DFT results

Task: estimate the r2SCAN+rVV10 result for LaRb<sub>3</sub>I<sub>3</sub>Br<sub>3</sub> [C2/c].
Answer: unit cell volume (Z = 8) 3364 Å³ and volume per atom 42.05 Å³

Task: estimate the r2SCAN+rVV10 result for cubic BaCl<sub>2</sub>.
Answer: volume of the unit cell 387.6 Å³ and number of formula units Z 4

Q: What does GFN1-xTB (tight binding) give for CSi2 [P3m1] (remark: doubtful: it relaxed to a cell whose proportions differ from the given one's by over 8%)?
A: The cell volume (12 atoms) is 173.1 Å³ and the volume per atom is 14.43 Å³.

Q: What does MACE-MPA-0 (machine-learned potential) give for RuTi<sub>2</sub>CN<sub>2</sub> [Imm2]?
A: The unit cell volume (12 atoms) is 111.7 Å³.

Task: estimate the r2SCAN result for ZnCuRhMg [Pmmm].
Answer: unit cell volume (Z = 1) 54.83 Å³

Task: estimate the vdW-DF-cx result for NbTaLiNaO<sub>6</sub> [R3].
Answer: cell volume (hexagonal axes) 343.5 Å³ and number of formula units Z 3

Task: estimate the PBE result for RbCs [P4/mmm].
Answer: unit cell volume 206.7 Å³ and number of formula units Z 1

Task: estimate the r2SCAN result for Li<sub>3</sub>BO<sub>3</sub> [R3].
Answer: volume of the conventional unit cell (hexagonal axes) 379.3 Å³, number of formula units Z 6 and volume per atom 9.030 Å³

Task: estimate the r2SCAN result for Zn<sub>10</sub>CuPt<sub>6</sub> [P-31m].
Answer: conventional cell volume 247.0 Å³ and number of formula units Z 1

Task: estimate the r2SCAN+U result for MnCsPO<sub>4</sub> [R-3].
Answer: volume of the conventional unit cell (hexagonal axes, Z = 6) 690.5 Å³ and volume per atom 16.44 Å³

Task: estimate the r2SCAN result for AuCu<sub>6</sub>Pd [P4/mmm].
Answer: cell volume 101.5 Å³ and number of formula units Z 1

Q: What does SevenNet-0+D3(BJ) (machine-learned potential) give for Zn<sub>2</sub>Ba<sub>2</sub>PSbO [Cm] (remark: doubtful: it relaxed to a cell whose proportions differ from the given one's by over 8%)?
A: The unit cell volume is 336.7 Å³, the number of formula units Z is 2 and the volume per atom is 24.05 Å³.

Task: estimate the CHGNet 0.3.0 (machine-learned potential) result for cubic perovskite CaCsBr<sub>3</sub>.
Answer: conventional cell volume 192.8 Å³, number of atoms in the cell 5 and volume per atom 38.56 Å³

Q: What does MACE-MPA-0 (machine-learned potential) give for Pt<sub>7</sub>ZrSi<sub>2</sub> [I4/mmm]?
A: The cell volume is 319.9 Å³, the number of formula units Z is 2 and the volume per atom is 16.00 Å³.

Q: What does r2SCAN+rVV10 give for Cs3SeS2 [P31m]?
A: The unit-cell volume is 481.8 Å³ and the number of atoms in the cell is 12.

Task: estimate the r2SCAN+rVV10 result for TeO<sub>3</sub> [P6<sub>3</sub>22].
Answer: unit cell volume (Z = 2) 86.72 Å³

Task: estimate the r2SCAN+U result for CrFeO<sub>3</sub> [R32].
Answer: volume of the conventional unit cell (hexagonal axes) 298.5 Å³ and number of formula units Z 6

Q: What does PET-OMat-S (machine-learned potential) give for YAsSb [P4/nmm]?
A: The volume of the unit cell is 151.3 Å³ and the number of atoms in the cell is 6.

Task: estimate the r2SCAN result for SrY4Pd5 [P4/mmm].
Answer: cell volume V (10 atoms) 222.4 Å³

Q: What does HSE06 give for orthorhombic NiGe [Pnma]?
A: The unit cell volume (8 atoms) is 105.3 Å³.

Q: What does BEEF-vdW give for IrSc<sub>6</sub>Te<sub>2</sub> [P-62m]?
A: The cell volume is 201.0 Å³ and the number of atoms in the cell is 9.

Q: What does r2SCAN give for AlSbO<sub>4</sub> [C2/m]?
A: The unit cell volume (24 atoms) is 282.0 Å³.

Q: What does r2SCAN give for NaFeO<sub>5</sub>S [C2/c]?
A: The unit cell volume is 366.1 Å³, the number of atoms in the cell is 32 and the volume per atom is 11.44 Å³.

Q: What does r2SCAN give for WHfN<sub>2</sub> [P-3m1]?
A: The unit-cell volume (4 atoms) is 43.43 Å³.